With r2SCAN meta-GGA, we obtain for orthorhombic B6Nb5 in Cmmm ((100) plane strained biaxially by -1.6%) a maximum first-shell bond length around boron of 1.900 Å and a strain along the (100) plane normal of 0.874 %.